DFT-r2SCAN gives Na2Pt2In (P4/mbm) a D_calc of 8.61 g cm⁻³, an E_coh of 3.54 eV/atom and an electronic DOS g(EF) of 0.40 per eV per atom.

Boltzmann equation in PET-MAD (on a structure that the potential relaxed and DFT didn't) predicts that CaPdF4 (I41/a) (temperature: 300) has a mean LTC at 300 K (phonon Boltzmann equation, machine-learned force field) of 2.30 W/m-K, a highest principal lattice thermal conductivity at 300 K from the Peierls–Boltzmann equation with a machine-learned force field of 2.90 W/m-K, a lowest principal lattice thermal conductivity (LTC) at 300 K from a phonon BTE calculation with a machine learning potential (MLP) of 1.30 W/m-K, a max-to-min anisotropy ratio of the phonon thermal conductivity at 300 K from BTE calculations with a machine-learned force field of 2.29, a MLIP-BTE average κ_lat at 300 K with no isotope scattering of 2.30 W/m-K and a mean relative phonon linewidth at 300 K (BTE, machine-learning potential) of 6.7 %.